Simulation summary

Q: What does HSE06 give for orthorhombic Sc4SbTe3 [Cmmm, orthorhombic] (remark: doubtful: it includes the strain energy of another functional's geometry)?
A: The relative energy vs. I4/mmm ordering is 0.226 meV atom⁻¹.

Task: estimate the r²SCAN+rVV10 result for the (311) surface of Ba2YbTaO6 [Fm-3m] (remark: may be polar).
Answer: E_surf 1.58 J m-2

Task: estimate the r²SCAN with HSE06 band edges result for tin replacing bismuth in triclinic Y3BiO7 [P-1, triclinic] (1b (0, 0, 0.5), μi set by the competing phases the host would decompose into) (remark: further charges may be stable).
Answer: formation energy at the VBM for charge state -1 2.12 eV

Task: estimate the r²SCAN+rVV10 result for trigonal Ce2O2S [P-3m1, trigonal].
Answer: heat of formation -3.40 eV atom⁻¹
Experimentally, it has a formation enthalpy of -430 kcal/mol, or -3.73 eV/atom (298 K).

Task: estimate the r²SCAN result for Sc12Co6Zn [Im-3].
Answer: intraband plasma frequency 1.72 eV, Fermi-surface rms average of vF 1.55 ×10⁵ m/s, λ × ρ0 28.8 ×10⁻¹⁶ Ω m² and degree of spin polarization of the current 4 %

Q: What does r²SCAN give for ScAl2 [P63/mmc]?
A: The Sc 3d projected DOS at the Fermi level (states/eV per Sc atom) is 0.95 and the Al 3p projected DOS at the Fermi level (states/eV per Al atom) is 0.19.

Q: What does PBEsol+DMFT at 600 K with a fixed double counting give for orthorhombic TiNb3S6 [Cmc2_1, orthorhombic] (double counting: fixed, bands: pbesol, kelvin: 600)?
A: The proportion of states on the magnetic ions at the poorer edge of the DMFT band gap, defined as 0 if the gap is absent or set by a broad band is 0.00 %.

Q: What does r²SCAN shifted to the HSE06 gap give for NaAlH3BP2O10 [C2/c]?
A: The long-wavelength refractive index is 1.58, the high-frequency dielectric constant is 2.50, the n at 589 nm is 1.59, the birefringence Δn at long wavelengths is 0.050, the birefringence value (Δn) at λ = 589 nm is 0.051 and the Abbe number (νd) is 97.

Task: estimate the r²SCAN+rVV10 result for monoclinic AgNb4P2S20 [C2/c, monoclinic].
Answer: avg. Bader charge (Ag) 0.43 e, avg. Bader charge (Nb) 1.78 e, avg. Bader charge (P) 1.69 e and avg. Bader charge (S) -0.55 e

Q: What does r²SCAN+rVV10 with HSE06 band edges give for a sulfur-on-antimony antisite in stibnite Sb2S3 [Pnma, orthorhombic] (Wyckoff 4c, x = 0.03, y = 0.25, z = 0.17, in the chemical potential limit that most favors the defect) (remark: further charges may be stable)?
A: The formation energy at the VBM for charge state +1 is 0.34 eV and the formation energy at the VBM for charge state -1 is 1.50 eV.

Task: estimate the r²SCAN shifted to the HSE06 gap with spin–orbit coupling result for monoclinic Ca2YAgTe4 [P2/m, monoclinic].
Answer: long-wavelength refractive index 2.75, high-frequency dielectric constant 7.54, n at 589 nm 3.12, birefringence Δn at long wavelengths 0.043, birefringence value (Δn) at λ = 589 nm 0.122 and lowest photon energy with direct absorption coefficient α_dir ≥ 1 μm⁻¹ 2.22 eV

Task: estimate the r²SCAN result for cubic LaAuSn [F-43m, cubic].
Answer: distance to the convex hull 0.0 meV atom⁻¹, cohesive energy 4.49 eV atom⁻¹, ρ 8.93 g/cc and heat of formation with spin-orbit effects included -0.971 eV atom⁻¹

Task: estimate the HSE06 result for rhombohedral MnAl3Sb3Se [R3m, rhombohedral].
Answer: computed VBM–CBM gap 1.68 eV

Task: estimate the r²SCAN result for monoclinic Sc8GaSn2 [C2/m, monoclinic].
Answer: intraband plasma frequency 1.58 eV, Fermi-surface rms average of vF 1.60 ×10⁵ m/s, λ × ρ0 34.9 ×10⁻¹⁶ Ω m², minimum unscreened plasma frequency 1.38 eV, largest intraband plasma frequency 1.76 eV and figure of merit ρλ along the optimal transport axis 28.7 ×10⁻¹⁶ Ω m²

Task: estimate the HSE06 result for orthorhombic K5Pb3As3 [Pnma, orthorhombic].
Answer: computed VBM–CBM gap 1.17 eV

Task: estimate the r²SCAN+rVV10 result for a hexagonal Mg(0001)/cubic Ge(111) stack.
Answer: minimum atom–atom distance between film and substrate 2.69 Å and interface dipole Δ -0.829 eV

Q: What does r²SCAN+rVV10 give for C2/c LuNbO4(010) on P42/mnm GeO2(100)?
A: The work of interfacial separation is 0.228 J m-2, the minimum atom–atom distance between film and substrate is 2.69 Å and the interface dipole Δ is 0.0554 eV.

Q: What does HSE06 give for tetragonal Cs2Cd2ZnSnSb4 [P4_2/mcm, tetragonal] (spin-restricted)?
A: The computed VBM–CBM gap is 0.00 eV.

Q: What does r²SCAN give for the orthorhombic Ho2NiSn6 (001) surface [Cmmm, orthorhombic] (top layer NiSn4, then Ho2Sn2)?
A: The vacuum work function is 4.63 eV.

Task: estimate the r²SCAN+rVV10 result for elpasolite Cs2NaLaCl6 (remark: has imaginary modes; without LO-TO splitting).
Answer: highest Γ-point phonon frequency 287 cm-1

Task: estimate the r²SCAN result for trigonal Cs3K2CeF9 [P-3m1, trigonal].
Answer: distance to the convex hull 39 meV atom⁻¹, cohesive energy 4.35 eV atom⁻¹ and ρ 3.80 g/cc

Task: estimate the r²SCAN result for hexagonal Hf3IrAl3Si2 [P-62m, hexagonal].
Answer: abs. cross section per particle volume (small sphere in water, 400–700 nm) 11 μm²/μm³ and abs. cross section per particle volume (small sphere in water, 700–1350 nm) 4.9 μm²/μm³

Task: estimate the r²SCAN+rVV10 result for a bcc V(111)/orthorhombic GeS(100) stack.
Answer: minimum atom–atom distance between film and substrate 2.40 Å and interface dipole Δ -0.33 eV

Task: estimate the r²SCAN+rVV10 result for a cubic MgAl2O4(100)/tetragonal Ba2ZnN2(001) stack.
Answer: minimum atom–atom distance between film and substrate 1.81 Å